Computed values

DFT-r2SCAN run on BaBiCuF7 [No. 33] (remark: the magnetic order is undecided) finished: largest local moment = 0.76 Bohr magnetons, saturation magnetization = 0.00 T, energy of the lowest non-ferromagnetic order relative to the ferromagnetic state = 0.0 meV per magnetic atom
PET-OMAD-S (machine-learned potential) run on Ta2Nb4As3N3 [Cm] finished: frequency of the lowest Γ-point optical mode (negative values denote imaginary frequencies) = 108.1 1/cm
DFT-HSE06 run on baddeleyite-type HfO2, Al incorporated on the Hf sublattice neighboring N incorporated on the O sublattice finished: metastable transition level ε(2-/-) measured from the VBM = 2.32 eV, metastable transition level ε(2-/-) measured down from the CBM = 3.37 eV
GAM run on MgCd2Hg2S5 [No. 44], neutral S self-interstitial, 30-atom cell, from the pure elements (remark: doubtful: it includes the strain energy of another functional's geometry) finished: energy of formation = 1.92 eV
DFT-r2SCAN run on VPd2 on top of AlGaAs2(110) finished: interfacial energy = 0.46 J m-2
r2SCAN+rVV10 run on TlPuSiS4 [P-1] finished: effective electron mass at 7° to the [1−10] direction = 4.0 m0, effective electron mass at 8° to the [110] direction = 42 m0
r2SCAN+rVV10 run on InAlSeS2 [No. 36], at 600 K finished: median mean free path of heat-carrying phonons = 32 nm, median heat-carrier speed = 2.2 km/s, median lifetime of heat-carrying phonons = 13 ps
DFT-HSE06 run on Na2AgIrF8 [No. 10] finished: calculated bandgap energy = 1.76 eV
r2SCAN+rVV10 run on AuAsTe4 [C2/m] finished: interband part of Im ε(ω) at a photon energy of 3 eV = 6.0, interband part of Im ε(ω) at a photon energy of 5 eV = 2.3
r2SCAN+rVV10 run on Nb2Se9 [No. 2] finished: average Bader charge of Nb = 1.50 e, average Bader charge of Se = -0.33 e
DFT-r2SCAN run on sillimanite (Al2SiO5), Li incorporated on the Al sublattice (4-fold site), 1 in 8 finished: net magnetic moment of the simulation cell (spin only) = 2 Bohr magnetons, largest local magnetic moment (spin contribution) = 0.747 Bohr magnetons
r2SCAN + SOC run on V2NiRh3 [No. 65] finished: magneto-crystalline anisotropy energy density K_MCA = 0.13 MJ/m³, MAE = 0.032 meV per magnetic atom, spin magnetization = 0.19 T
DFT-r2SCAN run on Zr4MoPd3 [P4/mmm] finished: formation enthalpy = -0.48 eV atom⁻¹
DFT-r2SCAN run on ZrPd4Pt3 [No. 71] finished: CIELAB lightness = 85, CIE 1976 a* coordinate = -1, CIELAB yellow-blue coordinate b* = 8, chroma in the CIE L*a*b* colour space = 8
r2SCAN+rVV10 shifted to the HSE06 gap run on KNpSnCl6 [P-31c] finished: zero-frequency electronic refractive index = 1.75, ε_∞ = 3.06, RI at 589 nm = 1.78, optical anisotropy Δn in the long-wavelength limit = 0.072, birefringence at 589 nm = 0.082, Abbe number (ν_d) = 32
r2SCAN+rVV10 run on MnSn3Se4 [No. 65] finished: single-crystal elastic constant C44 = 17.6 GPa, single-crystal elastic constant C55 = 56.7 GPa, single-crystal elastic constant C66 = 17.8 GPa
r2SCAN+rVV10 shifted to the HSE06 gap run on Cd4BeTe5 [No. 82] finished: zero-frequency electronic refractive index = 2.69, ε_∞ = 7.23, RI at 589 nm = 3.07, optical anisotropy Δn in the long-wavelength limit = 0.014, birefringence at 589 nm = 0.018, lowest photon energy with direct absorption coefficient α_dir ≥ 1 μm⁻¹ = 2.02 eV
DFT-r2SCAN run on FeCo15Ni4 [P4/mmm], at 7.5 GPa finished: average volume per atom = 10.4 Å3/atom
r2SCAN+rVV10 run on ZrTaSe4 [C2/m] finished: mean interband ε″ (800–2500 nm) = 5.7
r2SCAN+rVV10 run on 2H-WS2 finished: dν/dP of the highest-wavenumber mode = 4.1 cm-1/GPa, Grüneisen parameter γ_i of the highest-wavenumber mode = 0.33, minimum mode Grüneisen parameter γ_min (ω ≥ 50 cm-1) = 0.13, K_0 = 35 GPa; vs experiment: bulk modulus = 61 GPa
DFT-HSE06 run on LaYP2 [No. 123] finished: frequency of the lowest Γ-point optical mode (negative values denote imaginary frequencies) = 101.7 1/cm
DFT-HSE06 run on In6AsSb5 [No. 1], Cd incorporated on the In sublattice (site 3 of 6), 1 in 18 finished: calculated ε(lowest unoccupied) − ε(highest occupied) = 0.000 eV
r2SCAN with HSE06 band edges run on Ti5Ge3 on top of AlN(0001) (remark: this method failed its lab check) finished: barrier height Φ_Bn = 2.09 eV, barrier height Φ_Bp = 3.52 eV
DFT-r2SCAN run on BaLaMg2 [P4/mmm] finished: local magnetic moment on La = 0.13 Bohr magnetons